DFT results

compound; space group; functional; result
Lu2Rb3Br9; P-3m1; r2SCAN+rVV10; "mass density 4.63 g/cc; E_coh per atom 3.84 eV atom⁻¹"
Zn2SiS4; Pmc2_1; r2SCAN; formation energy from the elements -0.88 eV atom⁻¹
ordered Hf0.5Zr0.5S2; P3m1; LDA (VWN); computed minimum direct band gap 1.447 eV
In2Hf4N3; P-3m1; r2SCAN; formation energy from the elements -1.31 eV atom⁻¹
SnPdNiLu6; Immm; r2SCAN; "mass density 10.26 g/cc; energy relative to competing phases 30 meV per atom; E_coh per atom 4.75 eV atom⁻¹; N(EF) 0.69 per eV per atom"
Zn4LiSb3; R-3m; PBE; formation energy from the elements -0.10 eV atom⁻¹
FeCo3AlSi; Immm; PBE; formation energy from the elements -0.44 eV atom⁻¹
Ru2Mg; Fd-3m; MACE-MPA-0 (machine-learned potential); lowest Γ-point phonon frequency excluding acoustic modes (imaginary reported as negative) -69.03 cm-1